DFT results

1. CaMgO2 (No. 123): GGA-PBEsol volume 11.8 Å³ per atom
2. RbIF2 (No. 58): r2SCAN+rVV10 formation energy -1.98 eV per atom
3. BiAlTe (No. 156): r2SCAN+D4 net magnetic moment 0.00 μB per atom
4. Zr3CN (R3m): GGA-PBEsol lowest optical phonon at the zone centre (negative if imaginary) 108.2 cm⁻¹
5. ordered Zn0.5Cd0.5Te (No. 115): PET-OMAD-S (machine-learned potential) bulk modulus 42 GPa
6. LiIr2Sb (No. 139): r²SCAN formation energy -0.27 eV per atom
7. TaOsIrBe (F-43m): r²SCAN computed band gap 0.00 eV
8. Pb2ZrTiO6 (No. 146): a calculation of effective masses (r2SCAN on HSE06's structure, without spin-orbit coupling) hole mass in the lightest direction 0.76 mₑ, hole mass in the heaviest direction 0.81 mₑ, holes' distance to the next band at their edge 0.99 eV, electrons' least distance to the next band, among the states near their edge 0.11 eV, holes' least distance to the next band, among the states near their edge 0.89 eV